Calculated properties

r2SCAN+rVV10 with HSE06 band edges run on Nb(110)/HfO2(101) (tetragonal zirconia structure) finished: electron barrier height = 1.88 eV
r2SCAN with HSE06 band edges run on Sc3Si5/GaN(0001) (remark: this method failed its lab check) finished: electron barrier height = 0.51 eV, hole barrier height = 2.64 eV
r2SCAN with HSE06 band edges run on Ta/Si(111) finished: electron barrier height = 0.420 eV, hole barrier height = 0.699 eV [experimental value: Ta on Si: Schottky barrier for electrons 0.59 eV (n-type, approximate typical value, thin silicide layer forms at interface)]
r2SCAN with HSE06 band edges run on LaPt2/InP(001) (remark: this method failed its lab check) finished: electron barrier height = 0.14 eV, hole barrier height = 1.19 eV
r2SCAN+rVV10 with HSE06 band edges run on I4/mmm TiAl3(112) deposited on C2/m Ca3V2O8(201) (remark: this method failed a lab check: a barrier's change between two metals on one substrate) finished: electron barrier height = 0.910 eV, hole barrier height = 4.09 eV
r2SCAN+rVV10 with HSE06 band edges run on Au(001)/LaOBr(001) (matlockite structure) finished: electron barrier height = 2.04 eV
r2SCAN with HSE06 band edges run on YZn3/4H-SiC(0001) (remark: this method failed its lab check) finished: electron barrier height = 1.17 eV, hole barrier height = 1.97 eV
r2SCAN+rVV10 with HSE06 band edges run on Pm-3m RuAl(100) deposited on Pnnm OsP2(101) (remark: this method failed a lab check: a barrier's change between two metals on one substrate) finished: electron barrier height = 0.587 eV, hole barrier height = 0.790 eV
r2SCAN+rVV10 with HSE06 band edges run on TiN(001)/ThO2(111) (fluorite structure) finished: electron barrier height = 1.64 eV
r2SCAN+rVV10 with HSE06 band edges run on P4/mmm MnIr(110) deposited on Pcca BiGaO3(001) (remark: this method failed a lab check: a barrier's change between two metals on one substrate) finished: electron barrier height = 1.04 eV, hole barrier height = 1.90 eV
r2SCAN with HSE06 band edges run on TiSi/Si(111) (remark: this method failed its lab check) finished: electron barrier height = 0.44 eV, hole barrier height = 0.68 eV
r2SCAN+rVV10 with HSE06 band edges run on Fm-3m Pt(110) deposited on F-43m GaAs(110) (remark: this method failed a lab check: a barrier's change between two metals on one substrate) finished: electron barrier height = 0.885 eV, hole barrier height = 0.421 eV [experimental value: Pt on GaAs: Schottky barrier for electrons 0.84 eV (n-type), Schottky barrier for holes 0.48 eV (300 K, p-type)]
r2SCAN+rVV10 with HSE06 band edges run on P63/mmc Ta3AlC2(0001) deposited on I-42m Cu2ZnGeSe4(101) (remark: this method failed a lab check: a barrier's change between two metals on one substrate) finished: electron barrier height = -0.20 eV, hole barrier height = 1.00 eV
r2SCAN with HSE06 band edges run on ZrNi/β-Ga2O3(100) (remark: this method failed its lab check) finished: electron barrier height = 0.27 eV, hole barrier height = 3.92 eV
r2SCAN+rVV10 with HSE06 band edges run on Im-3m Ta(110) deposited on Pnma SrHfO3(001) (remark: this method failed a lab check: a barrier's change between two metals on one substrate) finished: electron barrier height = 1.38 eV, hole barrier height = 4.37 eV
r2SCAN+rVV10 with HSE06 band edges run on R-3m PtCoO2(0001) deposited on R-3 Y6WO12(10-11) (remark: this method failed a lab check: a barrier's change between two metals on one substrate) finished: electron barrier height = 1.17 eV, hole barrier height = 3.25 eV
r2SCAN with HSE06 band edges run on TiAl2 on AlN(10-10) (remark: this method failed its lab check) finished: electron barrier height = 2.31 eV, hole barrier height = 3.30 eV
r2SCAN with HSE06 band edges run on LaRh3/ZnS(110) (remark: this method failed its lab check) finished: electron barrier height = 0.93 eV, hole barrier height = 2.43 eV
r2SCAN+rVV10 with HSE06 band edges run on I4/mmm NbPd3(101) deposited on I41/amd HfSiO4(101) (remark: this method failed a lab check: a barrier's change between two metals on one substrate) finished: electron barrier height = 2.09 eV, hole barrier height = 5.20 eV
r2SCAN with HSE06 band edges run on Co/GaSb(110) (remark: this method failed a lab check: a barrier's change between two contacts on one III–V crystal; this method failed a lab check: a barrier's change between two nitrides or other such compounds on Si or Ge) finished: electron barrier height = 0.355 eV, hole barrier height = 0.182 eV
r2SCAN+rVV10 with HSE06 band edges run on 1L GaS in contact with TaN(100) (remark: the sheet didn't stay whole; this method failed a lab check: a barrier's change between two contacts, against spectra) finished: electron barrier height = 0.717 eV, hole barrier height = 2.557 eV
r2SCAN+rVV10 with HSE06 band edges run on Pnma NiSi(011) on Pna21 MgSiN2(100) (remark: this method failed a lab check: a barrier's change between two metals on one substrate) finished: electron barrier height = 2.68 eV, hole barrier height = 2.91 eV
r2SCAN+rVV10 with HSE06 band edges run on Fm-3m TiN(100) deposited on Pm-3m Ca3BiN(100) (remark: this method failed a lab check: a barrier's change between two metals on one substrate) finished: electron barrier height = 0.307 eV
r2SCAN+rVV10 with HSE06 band edges run on P-62m Yb3Si5(10-10) on P-3m1 Ge2As2Te5(0001) (remark: this method failed a lab check: a barrier's change between two metals on one substrate) finished: electron barrier height = -0.0994 eV, hole barrier height = 0.551 eV